{"compound": "FeP2O7", "space_group": "P21/m", "method": "r2SCAN+U", "remark": "without LO-TO splitting", "maximum zone-center phonon frequency (no LO-TO splitting) [cm-1]": 1126}
{"compound": "Bi4P6Se18", "space_group": "P-1, no. 2", "system": "self-trapped hole (STH)", "method": "r2SCAN+rVV10", "energy gain of the trapped state over the delocalized state [eV]": 0.11, "height of the level above the top of the valence band [eV]": 0.53, "lattice deformation energy [eV]": 0.42}
{"compound": "BaMgIrO6", "space_group": "P312", "method": "r2SCAN shifted to the HSE06 gap", "RI (long-wavelength limit)": 2.75, "ε_∞": 7.55, "index of refraction at 589 nm": 1.96, "long-wavelength birefringence": 0.115, "double refraction for 589 nm light": 0.513, "direct absorption edge (α = 1 μm⁻¹) [eV]": 1.30}
{"compound": "Tl2TeO3", "space_group": "P21/c", "method": "r2SCAN+rVV10", "energy above the ground-state hull [meV atom⁻¹]": 0.0, "E_coh [eV atom⁻¹]": 3.65, "crystal density [g/cm3]": 8.22, "formation energy with SOC [eV atom⁻¹]": -0.963}
{"compound": "wolframite-type NbScO4", "method": "r2SCAN", "electron DOS effective mass [m_0]": 2.2, "CB effective density of states at 300 K [per cm³]": 8.1e+19, "energy distance from the lowest conduction band to the next [eV]": 0.10, "effective mass of holes [m_0]": 3.2, "DOS effective mass m*_DOS (holes) [m_0]": 6.6, "effective DOS N_v (T = 300 K) [per cm³]": 4.2e+20}
{"compound": "Sr2NiGa2", "space_group": "C2/m", "method": "r2SCAN", "volume [Å^3/atom]": 25.1}
{"compound": "Au2ZnSn2 intermetallic", "space_group": "P2_1/m, no. 11", "method": "r2SCAN", "mean atoms-in-molecules (AIM) charge on Au [e]": -0.76, "mean atoms-in-molecules (AIM) charge on Zn [e]": 0.41, "mean atoms-in-molecules (AIM) charge on Sn [e]": 0.56}
{"compound": "InxAl1−xP (x = 0.9375)/In0.8125Ga0.1875As0.25P0.75 heterostructure (substrate: InP(001))", "method": "HSE06 + spin-orbit coupling", "conduction-band edge of In0.8125Ga0.1875As0.25P0.75 above that of In0.9375Al0.0625P [eV]": -0.161, "valence-band edge of In0.9375Al0.0625P above that of In0.8125Ga0.1875As0.25P0.75 [eV]": -0.173, "calculated energy gap of In0.9375Al0.0625P [eV]": 1.483, "calculated energy gap of In0.8125Ga0.1875As0.25P0.75 [eV]": 1.149}
{"compound": "SrIn3 intermetallic", "space_group": "P6_3/mmc, no. 194", "method": "r2SCAN", "product of resistivity and electron mean free path along the least favourable axis [×10⁻¹⁶ Ω m²]": 17.5}
{"compound": "Ca2RhSb2", "space_group": "C2/m", "method": "r2SCAN+rVV10", "minimum Rh–Sb interatomic distance [angstrom]": 2.61, "minimum Ca–Sb interatomic distance [angstrom]": 3.16}
{"compound": "RbSnSbSe3", "space_group": "P21/m", "method": "r2SCAN+rVV10", "formation energy per atom [eV atom⁻¹]": -0.66}
{"compound": "LaPS", "space_group": "Pnma", "system": "Cl on S's site, site 4c at 0.01 0.25 0.31, in the growth that favours it most", "method": "r2SCAN with HSE06 band edges", "remark": "further charges may be stable", "formation energy ΔE_f with the Fermi level at the center of the bandgap [eV]": -0.35}
{"compound": "Fm-3m HfC(100) on Fm-3m TiN(100)", "method": "r2SCAN+rVV10", "ideal work of separation (W_sep) [J m-2]": 1.38, "shortest distance across the interface [angstrom]": 2.11, "work function difference (HfC minus TiN) [eV]": 1.44}
{"compound": "ZrNi15Sn4 intermetallic", "space_group": "P4/mmm, no. 123", "method": "r2SCAN", "D(E_F) with spin-orbit interaction [per eV per atom]": 0.41}
{"compound": "MgZr8 intermetallic", "space_group": "I4/mmm, no. 139", "method": "r2SCAN", "plasma energy ħω_p [eV]": 2.62, "Fermi-surface rms average of v_F [×10⁵ m/s]": 2.46, "ρ_0 × λ [×10⁻¹⁶ Ω m²]": 19.5, "ω_p,min [eV]": 2.32, "maximum plasma frequency [eV]": 2.75, "resistivity scaling figure of merit ρλ for the best axis [×10⁻¹⁶ Ω m²]": 18.0}
{"compound": "MgMnV4O12 (magnesium manganese vanadium oxide)", "space_group": "C2, no. 5", "method": "r2SCAN+U", "C11 [GPa]": 102, "C12 [GPa]": 42.1, "C13 [GPa]": 37.8, "C22 [GPa]": 80.7, "C23 [GPa]": 32.7, "C33 [GPa]": 110}
{"compound": "Zr4Ni2S", "space_group": "C2/m", "method": "r2SCAN", "principal EFG component V_zz at the Ni site [×10²¹ V/m²]": 6.64, "electric field gradient asymmetry η at the nickel nucleus": 0.80, "Ni quadrupolar coupling constant C_Q (absolute value) [MHz]": 26.0, "frequency of the uppermost Ni NQR line [MHz]": 14.3, "principal EFG component V_zz at the S site [×10²¹ V/m²]": -1.13, "electric field gradient asymmetry η at the sulfur nucleus": 0.91}
{"compound": "Ga2CrS4 (gallium chromium sulfide)", "space_group": "P-1, no. 2", "system": "temp. 300 K", "method": "r2SCAN+rVV10", "κ_L [W/(m K)]": 9.0, "lattice thermal conductivity without isotope scattering [W/(m K)]": 9.1, "κ_ph with boundary scattering for 100 nm grains [W/(m K)]": 5.7, "lattice heat diffusivity [mm²/s]": 4.9, "volumetric heat capacity at constant volume [MJ/(m³ K)]": 1.84, "anharmonic phonon linewidth as a percentage of phonon frequency (weighted by heat capacity)": 1.3}
{"compound": "LaInAlGe2", "space_group": "P3m1", "method": "r2SCAN", "D(E) averaged from about 0.2 eV below to about 0.2 eV above E_F [states/eV per atom]": 0.364, "orientationally averaged unscreened plasma frequency [eV]": 3.950, "intraband plasma energy for polarisation parallel to the basal plane [eV]": 4.738, "bare c-axis plasma frequency ω_p,c [eV]": 1.385, "direction-averaged ρλ [10⁻¹⁶ Ω m²]": 22.03, "in-plane ρλ product [10⁻¹⁶ Ω m²]": 15.67}
{"compound": "SrLaMo2O8 (strontium lanthanum molybdenum oxide)", "space_group": "I-4, no. 82", "method": "r2SCAN+U and HSE06", "remark": "signs depend on the cell's orientation", "piezoelectric modulus e14 [C/m²]": -0.23, "piezoelectric modulus e15 [C/m²]": -0.04, "piezoelectric modulus e31 [C/m²]": -0.13, "piezoelectric modulus e36 [C/m²]": 0.30}
{"compound": "NiAs2O6", "space_group": "P-31m, no. 162", "method": "r2SCAN", "crystal density [g/cm3]": 5.79, "formation energy with respect to competing phases [meV atom⁻¹]": -47, "E_coh [eV atom⁻¹]": 4.36}
{"compound": "Ti2PdN (titanium palladium nitride)", "space_group": "R-3m, no. 166", "method": "LDA", "remark": "doubtful: the average over energy may be far from the value at the Fermi level itself, and can even change the other way", "D(E) averaged from about 0.4 eV below to about 0.4 eV above E_F [states/eV per atom]": 0.691}
{"compound": "LaCe2I6 (lanthanum cerium iodide)", "space_group": "P-1, no. 2", "method": "r2SCAN+rVV10", "energy above the ground-state hull [meV atom⁻¹]": 37, "E_coh [eV atom⁻¹]": 3.95, "crystal density [g/cm3]": 5.37, "formation energy with SOC [eV atom⁻¹]": -1.532}
{"compound": "Cs2KMoF6 (cesium potassium molybdenum fluoride)", "space_group": "Fm-3m, no. 225", "system": "(100) slab", "method": "r2SCAN+U", "surface energy per unit area [J m-2]": 0.39}
{"compound": "KSbO3-type Ru3Bi3O11", "system": "neutral vacancy on the oxygen sublattice, 8e (0.15, 0.15, 0.15), O-rich environment", "method": "r2SCAN", "unrelaxed defect formation energy [eV]": 3.64}
{"compound": "MgPd8Sn2 intermetallic", "space_group": "Immm, no. 71", "system": "double counting: following, bands: pbesol, kelvin: 600", "method": "PBEsol+DMFT at 600 K", "magnetic-ion PDOS normalized to the total DOS at the poorer DMFT gap edge (0 when the gap is absent or determined by a wide band) [%]": 0.00}
{"compound": "Li2Cr2O7·2H2O", "space_group": "Cc", "method": "r2SCAN", "formation energy per atom [eV atom⁻¹]": -1.64}
{"compound": "patronite VS4", "space_group": "C2/c", "system": "(10-1) surface, ending in S (out of 3 S) over 2 S (out of 3 S) and S", "method": "r2SCAN+rVV10", "surface energy per unit area [J m-2]": 0.18}
{"compound": "BaLa2TiO5", "space_group": "Immm", "method": "r2SCAN+U", "bulk modulus divided by modulus of rigidity": 2.39, "longitudinal wave speed c_L [km/s]": 5.58, "shear wave velocity [km/s]": 2.89, "Debye sound velocity v_D [km/s]": 3.24, "Θ_D [K]": 385, "lower limit of lattice thermal conductivity [W/(m K)]": 1.0}
{"compound": "ScZr3Ru4 intermetallic", "space_group": "Pmmm, no. 47", "method": "r2SCAN", "plasma energy ħω_p [eV]": 5.02, "Fermi-surface rms average of v_F [×10⁵ m/s]": 8.05, "ρ_0 × λ [×10⁻¹⁶ Ω m²]": 16.2, "ω_p,min [eV]": 4.57, "maximum plasma frequency [eV]": 5.30, "resistivity scaling figure of merit ρλ for the best axis [×10⁻¹⁶ Ω m²]": 14.3}
{"compound": "Ba2RhZn3Ge4 (barium rhodium zinc germanide)", "space_group": "P-4m2, no. 115", "method": "r2SCAN", "DOS at E_F [per eV per atom]": 0.59}
{"compound": "ZrCuSi2 (zirconium copper silicide)", "space_group": "P4/nmm, no. 129", "method": "r2SCAN", "SC gap [meV]": 0.046, "London length λ_L [nm]": 54, "coherence length [nm]": 1800, "electronic heat capacity coefficient renormalised by electron-phonon coupling [mJ/(K² mol of formula units)]": 4.6, "total DOS at the Fermi level (both spins) [per eV per atom]": 0.35, "ω_p [eV]": 4.3}